First-principles data

[PBEsol] intermetallic Pt3Sn2Pb (space group #155): conventional cell volume (hexagonal axes) = 743.0 Å³, number of atoms in the cell = 36
[PBE] sodium manganese titanium chloride (NaMnTiCl7) (space group #146): conventional cell volume (hexagonal axes) = 1109 Å³, number of formula units Z = 3, volume per atom = 36.96 Å³
[r2SCAN] magnesium zinc tin oxide (MgZnSnO4) (space group #91): conventional cell volume = 320.6 Å³, number of formula units Z = 4, volume per atom = 11.45 Å³
[PET-OMAD-S (machine-learned potential)] lithium silver iodide (LiAg3I4) (space group #121): conventional cell volume = 531.7 Å³, number of formula units Z = 2, volume per atom = 33.23 Å³
[r2SCAN+D3(BJ)] C12H8N2Se4 (space group #2): conventional cell volume = 320.1 Å³, number of formula units Z = 1, volume per atom = 12.31 Å³
[r2SCAN] intermetallic Sr2InSn4 (space group #11): conventional cell volume = 433.0 Å³, number of formula units Z = 2
[PBEsol] indium tungsten oxide (InWO3) (space group #221): conventional cell volume = 62.15 Å³, number of formula units Z = 1, volume per atom = 12.43 Å³
[PBEsol] intermetallic Hf4Pt2In5 (space group #10): conventional cell volume (Z = 1) = 225.8 Å³